Simulation summary

With MACE-MPA-0 (machine-learned potential), we obtain for RhCo [Pnma] a cell volume (Z = 4) of 101.8 Å³ and a volume per atom of 12.72 Å³. Calculations on cubic NbBaO3 with mBEEF yield a cell volume of 68.82 Å³ and a number of atoms in the cell of 5. With r2SCAN+SOC, we obtain for W3TiN4 [Pm] a cell volume (8 atoms) of 91.60 Å³ and a volume per atom of 11.45 Å³. With revTPSS, we obtain for orthorhombic perovskite neodymium scandate a cell volume (Z = 4) of 259.6 Å³ and a volume per atom of 12.98 Å³.